DFT results

Compound  Space group  Theory  Result
rhombohedral InAgBr2  R3m, rhombohedral  GGA-PBEsol  unit cell volume (hexagonal axes) 423.1 Å³; number of formula units Z 3
tetragonal TiPtAg  I4mm, tetragonal  MACE-MPA-0 (machine-learned potential)  unit cell volume (Z = 2) 98.79 Å³
orthorhombic Sc4SnSe2S  Imma, orthorhombic  HISS  unit cell volume 667.0 Å³; number of atoms in the cell 32; volume per atom 20.84 Å³
cubic Cu7Ge  Fm-3m, cubic  PET-OMat-S (machine-learned potential)  unit cell volume (Z = 4) 392.9 Å³; volume per atom 12.28 Å³
Fe2TiSi  Fm-3m  r2SCANh  unit cell volume 177.9 Å³; number of formula units Z 4
orthorhombic Ca2Ir2Ge  Immm, orthorhombic  GGA-PBE  unit cell volume 208.3 Å³; number of atoms in the cell 10
cubic Co7Au  Fm-3m, cubic  r2SCAN+rVV10  unit cell volume (32 atoms) 371.7 Å³
orthorhombic NaHf4N5  Immm, orthorhombic  r²SCAN  unit cell volume (Z = 2) 233.6 Å³; volume per atom 11.68 Å³
cubic Ge13As4Te2  Fd-3m, cubic  r2SCAN+rVV10  unit cell volume (152 atoms) 3692 Å³; volume per atom 24.29 Å³
InGa3Se6  P1  r2SCAN+rVV10  unit cell volume 259.2 Å³; number of formula units Z 1
Pb3Au2Hg2Sb4  P-3m1  GGA-PBEsol  unit cell volume 300.1 Å³; number of formula units Z 1
Ba3InN  C2/m  r²SCAN  unit cell volume (20 atoms) 725.4 Å³
SnGeSSe  Pm  rVV10  unit cell volume (8 atoms) 205.4 Å³
hexagonal MgTi2B6  P6/mmm, hexagonal  PET-OMat-S (machine-learned potential)  unit cell volume (Z = 1) 79.60 Å³
La3Ag  P4/mmm  r2SCAN+rVV10  unit cell volume 129.6 Å³; number of formula units Z 1
rhombohedral HgCd3S2Se2  R3m, rhombohedral  GGA-PBEsol  unit cell volume (hexagonal axes, 24 atoms) 637.1 Å³
tetragonal V4CrCo  P4/mmm, tetragonal  PET-OMat-S (machine-learned potential)  unit cell volume (6 atoms) 75.27 Å³
tetragonal ZrGeO4  I41/amd, tetragonal  GGA-PBEsol  unit cell volume 281.7 Å³; number of atoms in the cell 24
Ca2AlF7  Cc  GGA-PBE  unit cell volume (40 atoms) 515.6 Å³
tetragonal BaAg2S2  I41/amd, tetragonal  r²SCAN  unit cell volume 536.2 Å³; number of atoms in the cell 20; volume per atom 26.81 Å³
α-As2Te3  C2/m, monoclinic  r²SCAN  unit cell volume 615.4 Å³; number of formula units Z 4
Pb2MgF6  P42/mnm  HSE06  unit cell volume 304.7 Å³; number of formula units Z 2
CaCdSi  F-43m  r2SCAN+rVV10  unit cell volume 292.6 Å³; number of formula units Z 4
tetragonal Sr16GaRh7Ta8O48  I4/m, tetragonal  r2SCANh  unit cell volume 1982 Å³; number of atoms in the cell 160; volume per atom 12.39 Å³